DFT results

## RbAsCl6 [F-43m, No. 216]
r2SCAN results
non-SOC r2SCAN band gap: 0.92 eV

## D022 TaNi3 [I4/mmm]
EAM (force field) results
lowest zone-center optical phonon frequency (negative if imaginary): 168.9 1/cm

## Cs3Y2PaSe6 [C2/m, No. 12]
r2SCAN+rVV10 results
EFG tensor eigenvalue Vzz for Y: 1.14 ×10²¹ V/m²
Y quadrupolar asymmetry parameter ηQ: 0.02

## La8AgGa2 [C2/m, No. 12]
r2SCAN results
unscreened free-carrier plasma energy ħω_p: 2.22 eV
minimum Drude plasma frequency over polarization directions: 1.84 eV
lowest bulk plasmon energy: 10.79 eV
negative of the ratio of the real to the imaginary part of the permittivity at 633 nm: 0.40
percentage of solar radiation absorbed by an opaque slab: 34 %
daylight transmittance of a 10 nm film: 21 %

## Sr2FeAlO5 [Cmc21, No. 36]
r2SCAN+U results
E above hull: 90 meV atom⁻¹
calculated density: 4.81 g/cm^3

## Ti3Pt5 on ZnO(10-10)
r2SCAN results
interfacial energy per unit area (γ_int): -0.30 J/m²

## Cd2MnTe3 [P3m1, No. 156]
r2SCAN+rVV10 results
mean Bader basin volume V_Bader of Cd: 24.3 Å^3
mean Bader basin volume V_Bader of Mn: 17.7 Å^3
mean Bader basin volume V_Bader of Te: 44.7 Å^3

## Ga3SnTe4 [C2/m, No. 12]
HSE06 results
computed direct band gap: 1.02 eV

## MgZn2O3 [I-4m2], at 15 GPa
r2SCAN results
dilatation ΔV/V: -8.393 %

## Hf3RhPd2Al3 [P-62m]
r2SCAN results
reflectivity for light of wavelength 450 nm: 42 %
reflectivity for light of wavelength 550 nm: 50 %
reflectivity for light of wavelength 633 nm: 53 %
reflectivity for light of wavelength 650 nm: 54 %

## MgVO3 [P-1, No. 2]
r2SCAN+U results
calculated density: 4.09 g/cm^3
formation energy with respect to competing phases: 22 meV atom⁻¹

## TaNbNiAl [F-43m, No. 216], lattice parameters set to TaMoNiAl values
r2SCAN results
computed VBM–CBM gap: 0.00 eV

## CaY2Zr3N6 [C2/m]
r2SCAN results
elastic tensor component C46: -2.0 GPa

## BaLu2O4 [Pnma, No. 62], H interstitial defect
DD-RSH-CAM results
E(-/+) - E_VBM: 4.72 eV
E_CBM - E(-/+): 1.34 eV

## C6H5BrN2 [P-1, No. 2]
rVV10 results
computed Eg^dir: 1.806 eV

## antifluorite K2S, +2% axial strain in the [111] direction
WC results
strain energy per atom: 0.653 meV atom⁻¹
uniaxial stress (tension positive): 0.456 GPa

## AlVMoO7 [Pnma, No. 62], temperature: 300 K
r2SCAN results
phonon thermal conductivity (κph): 2.9 W/m·K
phonon thermal conductivity of the isotopically pure crystal: 2.9 W/m·K
phonon thermal conductivity for a grain size of 100 nm: 2.6 W/m·K
phonon thermal diffusivity Dph: 1.4 mm²/s
CV: 2.07 MJ/(m³ K)
specific-heat-weighted anharmonic phonon linewidth in percent of frequency: 3.0

## PaSnCl6 [R-3, No. 148]
r2SCAN+rVV10 results
⟨q_Bader⟩(Pa): 2.50 e
⟨q_Bader⟩(Sn): 1.41 e
⟨q_Bader⟩(Cl): -0.65 e

## Sc2RhCuGa4 [Amm2, No. 38]
r2SCAN results
remark: metallic, and in good metals electrons carry most of the heat
κe (Wiedemann–Franz, 300 K): 25 W/m·K
ratio of bulk to shear moduli (K/G): 1.95
longitudinal sound velocity vL: 5.38 km/s
transverse sound velocity: 2.97 km/s
mean acoustic wave velocity: 3.31 km/s
Debye characteristic temperature: 389 K
amorphous limit of the lattice thermal conductivity: 0.98 W/m·K

## La2Ni9Sb [Cmmm]
r2SCAN results
EFG tensor eigenvalue Vzz for La: 8.08 ×10²¹ V/m²
La quadrupolar asymmetry parameter ηQ: 0.11
absolute value of the nuclear quadrupole coupling constant of lanthanum: 40.2 MHz
highest-frequency La NQR line: 8.61 MHz
EFG tensor eigenvalue Vzz for Sb: -5.18 ×10²¹ V/m²
Sb quadrupolar asymmetry parameter ηQ: 0.88

## Sc6ReO12 [R-3, No. 148]
r2SCANh results
computed direct band gap: 1.48 eV
computed Eg (with SOC): 1.39 eV
calculated density: 5.04 g/cm^3
formation energy with respect to competing phases: 5 meV atom⁻¹

## Ir2TiIn [P4/mmm, No. 123]
r2SCAN results
average volume per atom: 15.9 Å3/atom

## ZnSc2S4 [Fd-3m], Sc on Zn's site, in the growth that favours it most
r2SCAN with HSE06 band edges results
defect formation energy at the valence band maximum (q = +1): -1.19 eV
defect formation energy at the valence band maximum (q = 0): 0.37 eV

## Zr2AgC [Cmcm, No. 63]
r2SCAN results
modulus of elasticity in shear: 59.3 GPa
Young's modulus (Y): 155 GPa
Poisson's ratio: 0.31
calculated density: 7.44 g/cm^3
bulk modulus (K): 134 GPa
universal anisotropy index A^U: 0.74